Ca2MgTl4Al2 in P-1, P-1 order with 67% unlike pairs
functional: r2SCAN meta-GGA
remark: doubtful: it includes the strain energy of another functional's geometry
energy of formation: -0.16 eV/atom

Zn₂La₂O₅ in Pnma, orthorhombic
functional: r2SCAN+U
bulk modulus: 124 GPa